Calculated properties

Q: What does DFT (PBE) give for Li2Pd2Sb (R-3m)?
A: The density is 7.21 g/cm³, the energy above competing phases is 26 meV/atom, the cohesive energy is 3.23 eV/atom and the states at Fermi level is 0.42 per eV per atom.

Q: What does DFT (r2SCAN) give for Rh2PbBi (P-6m2)?
A: The density is 12.42 g/cm³, the cohesive energy is 4.17 eV/atom and the states at Fermi level is 0.46 per eV per atom.

Task: estimate the DFT (r2SCAN) result for Lu$_{4}$O$_{5}$S (P2/m).
Answer: density 9.14 g/cm³ and cohesive energy 7.02 eV/atom

Task: estimate the DFT (r2SCAN) result for Sc$_{2}$Ni$_{2}$B$_{3}$C$_{2}$ (I4/mmm).
Answer: density 4.64 g/cm³, cohesive energy 6.28 eV/atom and states at Fermi level 0.25 per eV per atom